r2SCAN+rVV10 gives SrSbAs (Pm, no. 6) an average net Bader charge per Sr atom of 1.39 e, an average net Bader charge per Sb atom of -0.49 e and an average net Bader charge per As atom of -0.89 e.

r2SCAN+rVV10 predicts that CsTl2NbS4 (I-42m, no. 121) has an average net Bader charge per Cs atom of 0.79 e, an average net Bader charge per Tl atom of 0.61 e, an average net Bader charge per Nb atom of 1.91 e and an average net Bader charge per S atom of -0.98 e.

DFT-r2SCAN gives Fe7Ge4 (Cmcm, no. 63) an average net Bader charge per Fe atom of 0.19 e and an average net Bader charge per Ge atom of -0.33 e.

DFT-r2SCAN predicts that Ta2Ru3Ga (P4/mmm, no. 123) has an average net Bader charge per Ta atom of 1.29 e, an average net Bader charge per Ru atom of -1.00 e and an average net Bader charge per Ga atom of 0.41 e.

DFT-r2SCAN gives GdWN3 (P21/m) an average net Bader charge per Gd atom of 2.05 e, an average net Bader charge per W atom of 2.55 e and an average net Bader charge per N atom of -1.53 e.

DFT-r2SCAN gives HoAlGe (Cmcm, no. 63) an average net Bader charge per Ho atom of 1.45 e, an average net Bader charge per Al atom of 0.61 e and an average net Bader charge per Ge atom of -2.06 e.

DFT-r2SCAN predicts that MgZnSi (F-43m, no. 216) has an average net Bader charge per Mg atom of 1.60 e, an average net Bader charge per Zn atom of 0.09 e and an average net Bader charge per Si atom of -1.69 e.

DFT-r2SCAN predicts that Ca2Pd3AuIn2 (P3m1, no. 156) has an average net Bader charge per Ca atom of 1.40 e, an average net Bader charge per Pd atom of -0.83 e, an average net Bader charge per Au atom of -1.03 e and an average net Bader charge per In atom of 0.36 e.

DFT-r2SCAN predicts that CuPd2Te2 (Ibam, no. 72) has an average net Bader charge per Cu atom of 0.22 e, an average net Bader charge per Pd atom of -0.14 e and an average net Bader charge per Te atom of 0.03 e.

DFT-r2SCAN gives TaNbRhCu (Pmmm, no. 47) an average net Bader charge per Ta atom of 0.86 e, an average net Bader charge per Nb atom of 0.81 e, an average net Bader charge per Rh atom of -1.16 e and an average net Bader charge per Cu atom of -0.52 e.

DFT-r2SCAN gives Sr2Rh3Ge2 (Pmma, no. 51) an average net Bader charge per Sr atom of 1.34 e, an average net Bader charge per Rh atom of -0.71 e and an average net Bader charge per Ge atom of -0.28 e.

DFT-r2SCAN gives Sr3ScRu2O9 (P-3m1, no. 164) an average net Bader charge per Sr atom of 1.64 e, an average net Bader charge per Sc atom of 2.06 e, an average net Bader charge per Ru atom of 2.00 e and an average net Bader charge per O atom of -1.22 e.